Computed values

At the vdW-DF3-opt2 level, OsGe₂ (C2/m) shows a unit cell volume of 190.1 Å³ and a number of formula units Z of 4.
At the PET-MAD-S 1.6+D3(BJ) (machine-learned potential) level, Sb₄SeS₃Te₂ (Pm) shows a cell volume V (10 atoms) of 278.9 Å³.
At the r²SCAN+rVV10 level, antifluorite Rb₂O shows a cell volume V of 299.6 Å³ and a number of atoms in the cell of 12.
At the SevenNet-l3i5 (machine-learned potential) level, TaNbS₅ (I4mm) (remark: doubtful: it relaxed to a cell whose proportions differ from the given one's by over 8%) shows a unit cell volume (Z = 2) of 492.4 Å³.
At the MACE-MPA-0 (machine-learned potential) level, PtCu₂Al₂ (P3m1) shows a cell volume of 75.43 Å³ and a number of formula units Z of 1.
At the GGA-PBE level, TiMnNi₂Ga₂ (P6₃/mmc) shows a cell volume of 159.5 Å³ and a number of atoms in the cell of 12.
According to r²SCAN+U, TaMoO₅ (C2/m) has a volume of the unit cell (Z = 4) of 385.3 Å³.
According to PET-OMat-S (machine-learned potential), HgZn₂S₃ (C2) has a unit-cell volume (12 atoms) of 245.9 Å³ and a volume per atom of 20.49 Å³.
According to HISS, ZnPb₃Se₄ (Pm3̄m) has a cell volume (8 atoms) of 215.0 Å³ and a volume per atom of 26.88 Å³.
According to GGA-PBEsol, HfZrSe₄ (I4̄m2) has a volume of the conventional unit cell of 303.6 Å³, a number of formula units Z of 2 and a volume per atom of 25.30 Å³.
At the r²SCAN level, CsKI₂ (P3̄m1) shows a unit cell volume of 205.5 Å³ and a number of formula units Z of 1.
According to r²SCAN, Y₆ScS₈ (Fm3̄m) has a unit cell volume of 1324 Å³ and a number of atoms in the cell of 60.